Calculated properties

We ran r2SCAN+rVV10 with HSE06 band edges on a Ga vacancy in Ga2GeTe in I-42d (remark: further charges may be stable) and found that its zero phonon line (hole capture at charge -2) is 0.61 eV, its relaxation energy (hole capture at charge -2) is 0.13 eV, its mean phonon energy (hole capture at charge -2) is 15 meV, its lower bound on the Huang Rhys factor (hole capture at charge -2) is 8.6, its classical barrier to nonradiative capture (hole capture at charge -2) is 0.44 eV and its emission peak if radiative (hole capture at charge -2) is 0.48 eV.
We ran r2SCAN with HSE06 band edges on interstitial H in HfTi3O8 in P-1 and found that its zero phonon line (hole capture at charge 0) is 3.55 eV, its relaxation energy (hole capture at charge 0) is 0.55 eV, its mean phonon energy (hole capture at charge 0) is 80 meV, its lower bound on the Huang Rhys factor (hole capture at charge 0) is 6.9, its classical barrier to nonradiative capture (hole capture at charge 0) is 4.06 eV and its emission peak if radiative (hole capture at charge 0) is 3.00 eV.
We ran r2SCAN with HSE06 band edges on Cl on O's site in tetragonal LaVO4 in I41/amd and found that its zero phonon line (hole capture at charge 0) is 3.14 eV, its relaxation energy (hole capture at charge 0) is 0.98 eV, its mean phonon energy (hole capture at charge 0) is 79 meV, its emission peak if radiative (hole capture at charge 0) is 2.16 eV and its emission width at 300 K (hole capture at charge 0) is 0.69 eV.
We ran DFT-HSE06 on a S self-interstitial in cubic ZnS and found that its zero phonon line (electron capture at charge +1) is 2.76 eV, its relaxation energy (electron capture at charge +1) is 0.48 eV, its mean phonon energy (electron capture at charge +1) is 40 meV, its lower bound on the Huang Rhys factor (electron capture at charge +1) is 12.0, its classical barrier to nonradiative capture (electron capture at charge +1) is 2.71 eV and its emission peak if radiative (electron capture at charge +1) is 2.28 eV.
When a Nb atom occupying a W lattice site in orthorhombic W3Y2O12 (8d site (0.14, 0.11, 0.38)) is calculated with r2SCAN with HSE06 band edges, the zero phonon line (electron capture at charge 0) is 4.62 eV, the relaxation energy (electron capture at charge 0) is 0.98 eV, the mean phonon energy (electron capture at charge 0) is 60 meV, the lower bound on the Huang Rhys factor (electron capture at charge 0) is 16.4, the classical barrier to nonradiative capture (electron capture at charge 0) is 3.36 eV and the emission peak if radiative (electron capture at charge 0) is 3.63 eV.
When a N vacancy in SnMg2GeN4 in Pmn2_1 (2a position with (x, y, z) = (0, 0.36, 0.11)) is calculated with r2SCAN with HSE06 band edges, the zero phonon line (hole capture at charge 0) is 2.36 eV, the relaxation energy (hole capture at charge 0) is 0.51 eV, the mean phonon energy (hole capture at charge 0) is 55 meV, the lower bound on the Huang Rhys factor (hole capture at charge 0) is 9.4, the classical barrier to nonradiative capture (hole capture at charge 0) is 1.66 eV and the emission peak if radiative (hole capture at charge 0) is 1.85 eV.
We ran r2SCAN with HSE06 band edges on O vacancy in SrLu2O4 in Pnma (site 4c at 0.48 0.25 0.28) (remark: further charges may be stable) and found that its zero phonon line (hole capture at charge +1) is 2.82 eV, its mean phonon energy (hole capture at charge +1) is 44 meV and its emission peak if radiative (hole capture at charge +1) is 1.79 eV.
When a Li atom occupying a Mg lattice site in ZnMg4O5 in C2/m (4i Wyckoff site with reduced coordinates (0.2, 0, 0.8)) is calculated with r2SCAN with HSE06 band edges (remark: further charges may be stable), the zero phonon line (electron capture at charge 0) is 4.30 eV, the relaxation energy (electron capture at charge 0) is 0.92 eV, the mean phonon energy (electron capture at charge 0) is 71 meV, the lower bound on the Huang Rhys factor (electron capture at charge 0) is 13.0, the classical barrier to nonradiative capture (electron capture at charge 0) is 3.10 eV and the emission peak if radiative (electron capture at charge 0) is 3.38 eV.
We ran r2SCAN with HSE06 band edges on a C self-interstitial in 24R-SiC and found that its zero phonon line (electron capture at charge +2) is 1.62 eV, its relaxation energy (electron capture at charge +2) is 0.42 eV, its mean phonon energy (electron capture at charge +2) is 113 meV, its lower bound on the Huang Rhys factor (electron capture at charge +2) is 3.7, its classical barrier to nonradiative capture (electron capture at charge +2) is 0.86 eV and its emission peak if radiative (electron capture at charge +2) is 1.20 eV.
We ran r2SCAN with HSE06 band edges on O vacancy in monoclinic HfO2 in P21/c (site 4e at 0.43 0.17 0.66) (remark: further charges may be stable) and found that its zero phonon line (hole capture at charge +1) is 3.54 eV, its relaxation energy (hole capture at charge +1) is 1.18 eV, its mean phonon energy (hole capture at charge +1) is 48 meV, its lower bound on the Huang Rhys factor (hole capture at charge +1) is 24.5 and its emission peak if radiative (hole capture at charge +1) is 2.36 eV.
We ran r2SCAN with HSE06 band edges on a Ge atom occupying a B lattice site in cristobalite-type BPO4 in I-4 (remark: further charges may be stable) and found that its zero phonon line (hole capture at charge 0) is 5.41 eV, its relaxation energy (hole capture at charge 0) is 2.18 eV, its mean phonon energy (hole capture at charge 0) is 73 meV, its lower bound on the Huang Rhys factor (hole capture at charge 0) is 29.7 and its emission peak if radiative (hole capture at charge 0) is 3.24 eV.
We ran r2SCAN+rVV10 with HSE06 band edges on a S vacancy in MgCu2SiTe3S in Cm and found that its zero phonon line (hole capture at charge -1) is 1.28 eV, its relaxation energy (hole capture at charge -1) is 0.24 eV, its emission peak if radiative (hole capture at charge -1) is 1.04 eV and its emission width at 300 K (hole capture at charge -1) is 0.27 eV.
We ran r2SCAN with HSE06 band edges on a La atom occupying a Ca lattice site in CaS2C2N2 in C2/c (remark: further charges may be stable) and found that its zero phonon line (hole capture at charge -1) is 3.33 eV, its mean phonon energy (hole capture at charge -1) is 86 meV and its emission width at 300 K (hole capture at charge -1) is 0.71 eV.
When a Co self-interstitial in CoBO3 in R-3c is calculated with r2SCAN with HSE06 band edges (remark: further charges may be stable), the zero phonon line (hole capture at charge +1) is 1.78 eV, the relaxation energy (hole capture at charge +1) is 0.45 eV, the mean phonon energy (hole capture at charge +1) is 63 meV, the classical barrier to nonradiative capture (hole capture at charge +1) is 0.98 eV, the emission peak if radiative (hole capture at charge +1) is 1.33 eV and the emission width at 300 K (hole capture at charge +1) is 0.43 eV.
We ran DFT-HSE06 on a Br atom occupying a Se lattice site in alpha-As2Se3 (4e Wyckoff site, (x, y, z) = (0.13, 0.62, 0.6)) and found that its zero phonon line (hole capture at charge 0) is 1.13 eV, its relaxation energy (hole capture at charge 0) is 0.50 eV, its mean phonon energy (hole capture at charge 0) is 12 meV, its lower bound on the Huang Rhys factor (hole capture at charge 0) is 41.6, its classical barrier to nonradiative capture (hole capture at charge 0) is 0.20 eV and its emission peak if radiative (hole capture at charge 0) is 0.63 eV.
When O on P's site in CdSiAsP in I212121 is calculated with r2SCAN with HSE06 band edges (remark: further charges may be stable), the zero phonon line (hole capture at charge -1) is 1.27 eV, the relaxation energy (hole capture at charge -1) is 0.71 eV, the mean phonon energy (hole capture at charge -1) is 16 meV, the lower bound on the Huang Rhys factor (hole capture at charge -1) is 44.8, the classical barrier to nonradiative capture (hole capture at charge -1) is 0.11 eV and the emission peak if radiative (hole capture at charge -1) is 0.55 eV.
When a Mg atom occupying an Al lattice site in Al3DyCl12 in P3_112 (3b position, fractional coordinates 0.93, 0.07, 5/6) is calculated with r2SCAN+rVV10 with HSE06 band edges (remark: further charges may be stable), the zero phonon line (electron capture at charge 0) is 3.93 eV, the relaxation energy (electron capture at charge 0) is 2.37 eV, the mean phonon energy (electron capture at charge 0) is 28 meV, the lower bound on the Huang Rhys factor (electron capture at charge 0) is 85.3, the classical barrier to nonradiative capture (electron capture at charge 0) is 0.25 eV and the emission peak if radiative (electron capture at charge 0) is 1.55 eV.
We ran r2SCAN with HSE06 band edges on a H interstitial defect in BeAg2SiSe4 in I-4 and found that its zero phonon line (electron capture at charge 0) is 1.65 eV, its relaxation energy (electron capture at charge 0) is 0.52 eV, its mean phonon energy (electron capture at charge 0) is 92 meV, its classical barrier to nonradiative capture (electron capture at charge 0) is 0.60 eV, its emission peak if radiative (electron capture at charge 0) is 1.12 eV and its emission width at 300 K (electron capture at charge 0) is 0.53 eV.
When an Al self-interstitial in Al2Sr3P4 in C2/c is calculated with r2SCAN with HSE06 band edges, the zero phonon line (hole capture at charge +2) is 1.22 eV, the relaxation energy (hole capture at charge +2) is 0.33 eV, the mean phonon energy (hole capture at charge +2) is 33 meV, the lower bound on the Huang Rhys factor (hole capture at charge +2) is 9.8, the classical barrier to nonradiative capture (hole capture at charge +2) is 0.62 eV and the emission peak if radiative (hole capture at charge +2) is 0.90 eV.
When interstitial P in InAlP2 in I-42d is calculated with r2SCAN with HSE06 band edges (remark: further charges may be stable), the zero phonon line (electron capture at charge +1) is 1.22 eV, the relaxation energy (electron capture at charge +1) is 0.80 eV, the mean phonon energy (electron capture at charge +1) is 17 meV, the lower bound on the Huang Rhys factor (electron capture at charge +1) is 45.9 and the classical barrier to nonradiative capture (electron capture at charge +1) is 0.06 eV.
When a Sc self-interstitial in Sc2TeO6 in P4_2/mnm is calculated with r2SCAN with HSE06 band edges, the zero phonon line (electron capture at charge +2) is 2.26 eV, the relaxation energy (electron capture at charge +2) is 1.17 eV, the emission peak if radiative (electron capture at charge +2) is 1.09 eV and the emission width at 300 K (electron capture at charge +2) is 0.70 eV.
We ran r2SCAN+rVV10 with HSE06 band edges on a Mg atom occupying a Be lattice site in α-BeCl2 and found that its zero phonon line (electron capture at charge +1) is 6.67 eV, its relaxation energy (electron capture at charge +1) is 1.77 eV, its emission peak if radiative (electron capture at charge +1) is 4.90 eV and its emission width at 300 K (electron capture at charge +1) is 0.77 eV.
We ran DD-RSH-CAM on interstitial Ti in ferroelectric LiNbO3 in R3c and found that its zero phonon line (hole capture at charge +3) is 3.93 eV, its relaxation energy (hole capture at charge +3) is 1.31 eV, its mean phonon energy (hole capture at charge +3) is 78 meV, its lower bound on the Huang Rhys factor (hole capture at charge +3) is 16.8, its classical barrier to nonradiative capture (hole capture at charge +3) is 1.31 eV and its emission peak if radiative (hole capture at charge +3) is 2.62 eV.
We ran r2SCAN with HSE06 band edges on Nb on Mo's site in Sc2Mo3O12 in Pbcn (site 8d at 0.14 0.4 0.38) and found that its zero phonon line (electron capture at charge 0) is 3.88 eV.